Simulation summary

| compound | space group | theory | result |
|---|---|---|---|
| Ca$_3$Ag$_2$Zn$_2$P$_4$ | No. 164 | hybrid DFT (HSE06) | unit cell volume (11 atoms) 225.1 Å³ |
| NiReO$_3$ | No. 163 | r²SCAN+U | unit cell volume (Z = 4) 199.6 Å³ |
| Li2CaF4 | I4/mmm | DFT (r2SCAN) | unit cell volume 583.5 Å³; number of formula units Z 8; volume per atom 10.42 Å³ |
| NaCaBiMoO6 | P21 | DFT (r2SCAN) | unit cell volume 325.8 Å³; number of atoms in the cell 20 |
| ordered Ga$_{1.5}$In$_{0.5}$O$_3$ | No. 1 | DFT-LDA | unit cell volume 106.8 Å³; number of atoms in the cell 10; volume per atom 10.68 Å³ |
| TiSnS$_4$ | No. 17 | PET-MAD-S 1.6 (machine-learned potential) | unit cell volume (12 atoms) 326.0 Å³ |
| SnAg | No. 194 | PET-MAD-S 1.6 (machine-learned potential) | unit cell volume (Z = 2) 92.74 Å³ |
| CsGe | No. 142 | DFT (r2SCAN) | unit cell volume 2499 Å³; number of atoms in the cell 64 |
| LiNbO3-type ZnTiO$_3$ | No. 161 | PET-MAD-S 1.6 (machine-learned potential) | unit cell volume (hexagonal axes, Z = 6) 307.6 Å³; volume per atom 10.25 Å³ |
| La$_2$Zn$_5$Al$_3$ | No. 115 | DFT (r2SCAN) | unit cell volume 199.1 Å³; number of atoms in the cell 10 |
| Ti$_2$SiCN$_2$ | No. 156 | DFT (PBEsol) | unit cell volume (Z = 1) 54.29 Å³; volume per atom 9.049 Å³ |
| La$_2$Te | No. 63 | r²SCAN+rVV10 | unit cell volume 397.8 Å³; number of formula units Z 4 |
| Be$_2$CuGaS$_4$ | No. 121 | PET-MAD-S 1.6+D3(BJ) (machine-learned potential) | unit cell volume (Z = 2) 258.9 Å³; volume per atom 16.18 Å³ |
| D022 TaPd$_3$ | No. 139 | DFT (PBE) | unit cell volume 124.3 Å³; number of formula units Z 2 |
| La$_{10}$OSe$_{14}$ | No. 142 | revPBE+D3 | unit cell volume (200 atoms) 5164 Å³ |
| FeRh$_4$Ir | No. 123 | DFT (r2SCAN) | unit cell volume 81.48 Å³; number of formula units Z 1; volume per atom 13.58 Å³ |